DFT results

Q: What does DFT (r2SCAN) give for Al3IrTi2 (P63/mmc)?
A: The quadrupole coupling size (Al) is 4.87 MHz and the highest NQR line (Al) is 1.34 MHz.

Q: What does DFT (r2SCAN) give for Ag2BaMgZn (Imm2)?
A: The quadrupole coupling size (Mg) is 2.79 MHz, the highest NQR line (Mg) is 0.826 MHz, the field gradient Vzz (Zn) is -2.50 ×10²¹ V/m², the field gradient's asymmetry (Zn) is 0.22, the quadrupole coupling size (Zn) is 7.38 MHz and the highest NQR line (Zn) is 2.19 MHz.

Q: What does DFT (r2SCAN) give for Ga2NiSr2Zn (Ibam)?
A: The quadrupole coupling size (Zn) is 1.95 MHz, the highest NQR line (Zn) is 0.577 MHz, the field gradient Vzz (Ga) is 3.03 ×10²¹ V/m², the field gradient's asymmetry (Ga) is 0.17, the quadrupole coupling size (Ga) is 12.5 MHz and the highest NQR line (Ga) is 6.29 MHz.

Q: What does DFT (r2SCAN) give for CuS4SnZr (Imma)?
A: The quadrupole coupling size (Zr) is 12.1 MHz, the highest NQR line (Zr) is 3.46 MHz, the field gradient Vzz (Sn) is 2.23 ×10²¹ V/m² and the field gradient's asymmetry (Sn) is 0.48.

Q: What does r²SCAN+U give for CrF5Mg (Immm)?
A: The quadrupole coupling size (Cr) is 3.03 MHz and the highest NQR line (Cr) is 1.57 MHz.

Q: What does r²SCAN+rVV10 give for Al(NH3)2I3 (C2/m)?
A: The quadrupole coupling size (N) is 1.93 MHz and the highest NQR line (N) is 1.47 MHz.

Task: estimate the DFT (r2SCAN) result for (H3O)LiSO4 (Pna21).
Answer: quadrupole coupling size (S) 2.98 MHz and highest NQR line (S) 1.51 MHz

Q: What does DFT (r2SCAN) give for GeInPdPt4 (P4/mmm)?
A: The quadrupole coupling size (In) is 35.6 MHz, the highest NQR line (In) is 5.93 MHz and the field gradient's asymmetry (Ge) is 0.00.

Task: estimate the DFT (r2SCAN) result for Cu4GaScTiZn (P4/mmm).
Answer: quadrupole coupling size (Ti) 4.11 MHz, highest NQR line (Ti) 0.880 MHz, field gradient Vzz (Cu) 0.30 ×10²¹ V/m², field gradient's asymmetry (Cu) 0.73, quadrupole coupling size (Cu) 1.61 MHz and highest NQR line (Cu) 0.873 MHz

Task: estimate the DFT (r2SCAN) result for BLaNi3 (Imma).
Answer: quadrupole coupling size (B) 0.644 MHz and highest NQR line (B) 0.330 MHz

Task: estimate the DFT (r2SCAN) result for CaHf2N4Zn (Cmcm).
Answer: quadrupole coupling size (Zn) 5.05 MHz, highest NQR line (Zn) 1.44 MHz, field gradient Vzz (Hf) 8.06 ×10²¹ V/m², field gradient's asymmetry (Hf) 0.00, quadrupole coupling size (Hf) 657 MHz and highest NQR line (Hf) 141 MHz

Q: What does r²SCAN+rVV10 give for Cs2PdCl4 (cesium tetrachloropalladate(II)) (P4/mmm)?
A: The quadrupole coupling size (Cl) is 35.6 MHz and the highest NQR line (Cl) is 17.9 MHz.

Q: What does r²SCAN+rVV10 give for Bi2Cs2GaLi (Ibam)?
A: The quadrupole coupling size (Li) is 0.081 MHz, the highest NQR line (Li) is 0.044 MHz, the field gradient Vzz (Ga) is 1.03 ×10²¹ V/m², the field gradient's asymmetry (Ga) is 0.04, the quadrupole coupling size (Ga) is 4.26 MHz and the highest NQR line (Ga) is 2.13 MHz.

Task: estimate the DFT (r2SCAN) result for Cu2SZr4 (C2/m).
Answer: quadrupole coupling size (S) 1.26 MHz and highest NQR line (S) 0.699 MHz

Q: What does DFT (r2SCAN) give for AuBaPdSr (Amm2)?
A: The quadrupole coupling size (Sr) is 14.9 MHz, the highest NQR line (Sr) is 2.45 MHz, the field gradient Vzz (Pd) is -5.57 ×10²¹ V/m², the field gradient's asymmetry (Pd) is 0.38, the quadrupole coupling size (Pd) is 88.8 MHz and the highest NQR line (Pd) is 25.9 MHz.

Task: estimate the r²SCAN+rVV10 result for KInSiSe2S (C2/m).
Answer: quadrupole coupling size (S) 19.0 MHz and highest NQR line (S) 10.3 MHz

Task: estimate the DFT (r2SCAN) result for Ge2MnRhSr (I-4m2).
Answer: quadrupole coupling size (Mn) 11.6 MHz, highest NQR line (Mn) 3.40 MHz, field gradient Vzz (Rh) 1.54 ×10²¹ V/m², field gradient's asymmetry (Rh) 0.80, field gradient Vzz (Ge) 9.06 ×10²¹ V/m² and field gradient's asymmetry (Ge) 0.56

Q: What does r²SCAN+U give for NiNb2O6 (nickel niobate) (Pbcn)?
A: The quadrupole coupling size (Nb) is 60.9 MHz and the highest NQR line (Nb) is 10.1 MHz.

Q: What does DFT (r2SCAN) give for Mg3Ni2In (Fd-3m)?
A: The quadrupole coupling size (Ni) is 7.19 MHz, the highest NQR line (Ni) is 3.59 MHz, the field gradient Vzz (In) is -10.6 ×10²¹ V/m², the field gradient's asymmetry (In) is 0.00, the quadrupole coupling size (In) is 197 MHz and the highest NQR line (In) is 32.9 MHz.

Q: What does r²SCAN+U+rVV10 give for Cl6RbSnTi (C2)?
A: The quadrupole coupling size (Ti) is 37.2 MHz, the highest NQR line (Ti) is 7.96 MHz, the field gradient Vzz (Sn) is -5.87 ×10²¹ V/m² and the field gradient's asymmetry (Sn) is 0.96.

Task: estimate the r²SCAN+rVV10 result for GeNbTe4 (Cmc21).
Answer: quadrupole coupling size (Nb) 32.6 MHz and highest NQR line (Nb) 5.42 MHz

Q: What does DFT (r2SCAN) give for CaAlPO (Pmc21)?
A: The quadrupole coupling size (O) is 2.53 MHz and the highest NQR line (O) is 0.695 MHz.

Task: estimate the DFT (r2SCAN) result for BiGaO3 (Pcca).
Answer: quadrupole coupling size (Ga) 16.0 MHz and highest NQR line (Ga) 8.20 MHz

Task: estimate the DFT (r2SCAN) result for Co2PdTi3 (P4/mmm).
Answer: quadrupole coupling size (Pd) 28.3 MHz and highest NQR line (Pd) 8.50 MHz